Calculated properties

When rhombohedral Al<sub>4</sub>ZnAs<sub>4</sub>Se (R3m) is calculated with DFT (PBEsol), the cell volume V (hexagonal axes) is 682.8 Å³, the number of atoms in the cell is 30 and the volume per atom is 22.76 Å³.